Calculated properties

[r2SCAN+rVV10] Bi3Br4NdO4 (space group No. 38): in-plane electron effective mass = 0.27 m0, n-type DOS effective mass = 0.33 m0, effective density of states in the conduction band at 300 K = 4.8e+18 cm^-3, CB1–CB2 separation = 1.44 eV, effective mass of holes = 2.1 m0, in-plane hole effective mass m*h,∥ = 1.6 m0
[r2SCAN+rVV10] OSbSe (space group No. 5): in-plane electron effective mass = 0.47 m0, n-type DOS effective mass = 0.83 m0, effective density of states in the conduction band at 300 K = 1.9e+19 cm^-3, CB1–CB2 separation = 0.62 eV, effective mass of holes = 0.70 m0, in-plane hole effective mass m*h,∥ = 0.91 m0
[r2SCAN+rVV10] AgP10 (space group No. 2): in-plane electron effective mass = 0.78 m0, n-type DOS effective mass = 2.3 m0, effective density of states in the conduction band at 300 K = 8.9e+19 cm^-3, CB1–CB2 separation = 0.01 eV, effective mass of holes = 1.5 m0, in-plane hole effective mass m*h,∥ = 1.5 m0
[r2SCAN+rVV10] C12H14CaN8 (space group No. 14): in-plane electron effective mass = 4.5 m0, n-type DOS effective mass = 5.6 m0, effective density of states in the conduction band at 300 K = 3.3e+20 cm^-3, CB1–CB2 separation = 0.00 eV, effective mass of holes = 6.7 m0, in-plane hole effective mass m*h,∥ = 4.8 m0